DFT results

Formula & Space group & System & Theory & Remark & Result \\
\hline
Sr5Ga6O14 & P21/c & Mg on Ga's site, site 4e at 0.27 0.09 0.75, in the growth that favours it most & r2SCAN with HSE06 band edges & - & defect formation energy of the +2 charge state for E$_{F}$ at the valence band edge 1.12 eV; defect formation energy of the 0 charge state for E$_{F}$ at the valence band edge 1.49 eV; defect formation energy of the -1 charge state for E$_{F}$ at the valence band edge 2.87 eV \\
CaSc$_{2}$TiO$_{6}$ & R3 & hydrogen in an interstitial position, in the growth that favours it most & r2SCAN with HSE06 band edges & - & defect formation energy of the +1 charge state for E$_{F}$ at the valence band edge -2.15 eV; defect formation energy of the 0 charge state for E$_{F}$ at the valence band edge 1.95 eV; defect formation energy of the -1 charge state for E$_{F}$ at the valence band edge 6.18 eV \\
3R-WSe2 & R3m & W vacancy, in the growth that favours it most & r2SCAN+rVV10 with HSE06 band edges & further charges may be stable & defect formation energy of the +2 charge state for E$_{F}$ at the valence band edge 3.77 eV; defect formation energy of the +1 charge state for E$_{F}$ at the valence band edge 3.45 eV; defect formation energy of the 0 charge state for E$_{F}$ at the valence band edge 3.48 eV; defect formation energy of the -1 charge state for E$_{F}$ at the valence band edge 3.98 eV; defect formation energy of the -2 charge state for E$_{F}$ at the valence band edge 4.87 eV; defect formation energy of the -3 charge state for E$_{F}$ at the valence band edge 6.23 eV \\
Cd$_{2}$SiAs$_{4}$ & Pnma & sulfur at the arsenic position, site 4c at 0.1 0.25 0.96, in the growth that favours it most & r2SCAN with HSE06 band edges & further charges may be stable & defect formation energy of the +1 charge state for E$_{F}$ at the valence band edge 0.60 eV; defect formation energy of the 0 charge state for E$_{F}$ at the valence band edge 1.35 eV \\